DFT results

| crystal | space group | system | functional | remark | result |
|---|---|---|---|---|---|
| intermetallic FePt9Ga2 | P4/mmm | - | r²SCAN | - | fractional change in magnetic moment per fractional change in volume 0.26; hydrostatic bulk modulus 242 GPa |
| intermetallic V5Pt | C2/m | constrained to the Ta5Pt lattice | GGA-PBEsol | without LO-TO splitting | maximum zone-center phonon frequency (no LO-TO splitting) 216 cm-1 |
| PbSb2O6-type CaSb2O6 | P-31m | W on Sb's site | r2SCAN with HSE06 band edges | - | zero-phonon transition energy for hole capture by the q = 0 defect 3.73 eV; Franck–Condon shift for hole capture at charge 0 0.81 eV; ⟨ħω⟩ (h⁺ capture, initial q = 0) 82 meV; lower bound on the Huang–Rhys factor S for hole capture in charge state 0 9.9; classical barrier for nonradiative hole capture in charge state 0 2.64 eV; vertical emission energy for radiative hole capture by the 0 state 2.92 eV |
| C16H16BrNO2 | P-1 | - | r2SCAN + spin-orbit coupling | - | valence-band spin splitting 0.00 meV; α (VB spin splitting) 0.00 eV Å; CB spin splitting 0.00 meV; spin-splitting parameter α of the conduction band 0.00 eV Å |
| cesium potassium iodide Cs5K3I8 | R-3m | - | r2SCAN+rVV10 | - | number of 5p electrons per cesium atom in filled states 6.0; centroid of the occupied Cs 5p PDOS (E_VBM = 0) -6.89 eV; number of 3p electrons per potassium atom in filled states 6.0; centroid of the occupied K 3p PDOS (E_VBM = 0) -12.33 eV; number of 5p electrons per iodine atom in filled states 5.8; centroid of the occupied I 5p PDOS (E_VBM = 0) -0.44 eV |
| intermetallic TiHfIn | P4/nmm | constrained to the ScHfIn lattice | r²SCAN | - | mean NN distance 3.004 Å; average distance from the Ti site to its 9 nearest neighbors 3.101 Å |
| potassium lithium neptunium bromide KLi2NpBr6 | R3 | - | r2SCAN+rVV10 | - | magnetic moment 0.40 μB per atom |
| TlSmP2Se6 | P21 | - | r2SCAN+rVV10 | - | m*_DOS (electrons) 1.4 m0; effective density of states in the conduction band at 300 K 4e+19 per cm³; energy offset of the second conduction band from the first 0.35 eV; effective mass of holes 1.2 m0; density of states effective mass of holes 1.6 m0; effective density of states at the valence band edge at 300 K 4.8e+19 per cm³ |
| intermetallic SrAuIn4 | Cmcm | - | r²SCAN | - | width of the hyperbolic frequency range 0.00 eV; average interband ε₂ between 800 and 2500 nm 57 |
| yttrium silver selenide YAgSe2 | R-3m | - | r2SCAN+rVV10 | - | effective mass of electrons in the (001) plane 0.92 m0; electron effective mass along the c axis 0.15 m0 |
| LaIn2 | P6/mmm | - | SCAN+rVV10 | - | volume 27.8 Å3/atom |
| RbHoSiSe4 | P21/m | - | r2SCAN+rVV10 | - | principal EFG component Vzz at the Rb site 2.47 ×10²¹ V/m²; (Vxx − Vyy)/Vzz at the Rb site 0.00; abs(CQ) for Rb 7.97 MHz; highest-frequency Rb NQR line 3.98 MHz; principal EFG component Vzz at the Si site -0.79 ×10²¹ V/m²; (Vxx − Vyy)/Vzz at the Si site 0.73 |
| rubidium lithium copper fluoride Rb2LiCu3F12 | R-3m | - | r²SCAN | - | magnetic moment 0.00 μB per atom |
| intermetallic LaSc2In3 | P4/mmm | - | PET-OMat-S (machine-learned potential) | - | volume 25.2 Å3/atom |
| layered lithium trititanate | - | hole carriers | HSE06 + spin-orbit coupling | The holes are so heavy that they may hop rather than move in bands, which the calculation assumes | maximum power factor per unit relaxation time (PF/τ) at 300 K 11 ×10¹⁰ W/(m K² s) |
| UBe13 | Fm-3c | - | r²SCAN | - | largest local spin moment inside an integration sphere 2.24 μB |
| lanthanum titanium oxide La4Ti3O12 | R-3 | (0001) surface, terminated by La over 3 O | r²SCAN | - | specific surface energy 0.92 J/m2 |
| Ni3Fe2(SeO3)6·2H2O | P-1 | - | r2SCAN+U | - | maximum local magnetic moment 3.95 μB; magnetic polarization J 0.00 T; energy gain of the FM state over the most stable alternative spin configuration -17 meV per magnetic atom |
| magnesium platinum boride Mg2Pt5B | I4mm | - | r²SCAN | - | mean Bader atomic volume of magnesium 5.6 Å3; mean Bader atomic volume of platinum 21.7 Å3; mean Bader atomic volume of boron 6.4 Å3 |
| O-Si-N glass (36.4 at.% Si and 18.2 at.% N, balance O) | - | vacant O site | HSE | this method missed its lab check in oxides; a learned potential made the glass; HSE06 spreads holes too much in silica | standard deviation of the vertical +2 → +1 trap level above the valence band edge, taken over sites 0.57 eV; standard deviation of the vertical +1 → 0 trap level above the valence band edge, taken over sites 0.69 eV; standard deviation of the vertical -1 → 0 trap level above the valence band edge, taken over sites 1.15 eV; standard deviation of the vertical -2 → -1 trap level above the valence band edge, taken over sites 0.76 eV |
| intermetallic Mg4NiRh | Cmmm | biaxially strained by -1% in the (010) plane | HISS | - | volume 16.6 Å3/atom |
| rubidium gold sulfide Rb3AuS2 | R-3c | - | HSE | - | calculated direct band gap 3.32 eV; bandgap calculated with spin–orbit coupling (SOC) 3.23 eV; calculated lowest direct bandgap including spin-orbit interaction 3.23 eV |
| B2AsP | P-4m2 | H interstitial defect | r2SCAN with HSE06 band edges | - | transition level ε(0/+) measured from the VBM 0.67 eV; transition level ε(0/+) measured down from the CBM 1.14 eV; transition level ε(-/0) measured from the VBM 1.59 eV; transition level ε(-/0) measured down from the CBM 0.21 eV |
| indium aluminum phosphide InAlP2 | I-42d | Sn dopant on an In site, in the growth environment that most promotes this defect | r2SCAN with HSE06 band edges | further charges may be stable | midgap formation energy 0.16 eV |
| LaAsSe3 | Pnma | - | r²SCAN | - | energy separation between the two highest valence bands 0.36 eV |
| Ba3P6O6N8 | P-3 | La on Ba's site, site 1a at 0 0 0 | r2SCAN with HSE06 band edges | further charges may be stable | transition level ε(-/+) measured from the VBM 3.46 eV; transition level ε(-/+) measured down from the CBM 2.56 eV |
| ZrNi6Al | P4/mmm | +3% biaxial strain in the (110) plane, other dimensions held | r²SCAN | - | mean NN distance 2.541 Å; shortest Ni–neighbor distance in the first coordination shell 2.524 Å; first-shell Ni bond distance (max.) 2.684 Å |
| Zr2TiAg | P4/mmm | - | r²SCAN | - | imaginary part of the interband dielectric function at 3 eV 16; imaginary part of the interband dielectric function at 5 eV 7.1 |
| cesium lead indium chloride CsPbInCl6 | P312 | - | r2SCAN+rVV10 shifted to the HSE06 gap | - | n(0) 1.73; optical dielectric constant 2.98; n at 589 nm 1.76; birefringence in the long-wavelength limit 0.034; optical birefringence at 589 nm 0.038; reciprocal dispersive power 29 |
| chalcopyrite copper gallium telluride | - | temperature: 600, bands: hse06, carriers: holes, doping: 19 | r2SCAN's bands fitted to HSE06's (without spin-orbit coupling) | - | electronic gap of the bands employed (HSE06 hybrid functional) 1.33 eV |
| Ti3MoN2 | Imma | - | MACE-MPA-0 (machine-learned potential) | - | enthalpy of formation -1.14 eV/atom |
| Ce3TiSb5 | P63/mcm | - | r2SCAN+rVV10 | - | principal EFG component Vzz at the Ti site -3.70 ×10²¹ V/m²; (Vxx − Vyy)/Vzz at the Ti site 0.00; abs(CQ) for Ti 22.1 MHz; highest-frequency Ti NQR line 4.74 MHz |